[r²SCAN+rVV10] P1 S4 V1 (C2/m, no. 12): effective hole mass parallel to b = 0.077 mₑ, effective hole mass along a direction tilted 10° from the c axis = 0.72 mₑ, valence-band hole effective mass at an angle of 10° to the reciprocal axis a* = 5.2 mₑ
[r²SCAN+rVV10] C22H32N12O10Zn (P-1, no. 2): effective hole mass along a direction tilted 4° from the c axis = 6.9 mₑ, hole effective mass at 9° from the normal to the ac plane = 8.8 mₑ, valence-band hole effective mass at an angle of 13° to the reciprocal axis a* = 24 mₑ